Mn2VF6 in No. 162 | DFT-r2SCAN | total magnetic moment per formula unit: 7.00 μB
NaEuZn2 in No. 123 | WC | net moment per formula unit: 0.00 μB
Al2PuN3 in No. 36 | DFT-r2SCAN | net moment m per formula unit: 5.00 μB
LiOs2Be7Si2 in P3m1 | DFT-PBEsol | total magnetic moment: 0.00 μB per formula unit
Na2CuMgF6 in No. 14 | DFT-r2SCAN | net moment per formula unit: 1.0 μB
TiNbAu8 in P4/m | DFT-r2SCAN (remark: another spin order may be lower) | magnetic moment: 1.37 μB per formula unit
MnRhPdGa in I-4m2 | DFT-r2SCAN | net moment per formula unit: 0.00 μB
Hg5Se in No. 12 | r2SCAN+rVV10 | magnetic moment: 0.00 μB per formula unit
TaVCo in Cmcm | DFT-r2SCAN | magnetic moment: 0.00 μB/formula unit
Mg3TeS2 in No. 62 | DFT-r2SCAN | net magnetic moment: 0.00 μB/formula unit
Nb5N2 in C2221 | DFT-r2SCAN | magnetic moment: 0.00 μB per formula unit
Ag2CrOF4 in No. 36 | PBE+U (remark: another spin order may be lower) | net magnetic moment: 2.0 μB/formula unit
UPt2P2 in No. 129 | HISS (remark: another spin order may be lower) | total spin moment per formula unit: 2.21 μB
CoPtNi in No. 156 | DFT-PBEsol (remark: another spin order may be lower) | magnetic moment per formula unit: 2.69 μB
CoPb in No. 129 | DFT-r2SCAN (remark: the magnetic order is undecided) | total spin moment per formula unit: 1.8 μB
Ag3PbSI3 in No. 160 | DFT-r2SCAN | total magnetic moment per formula unit: 0.00 μB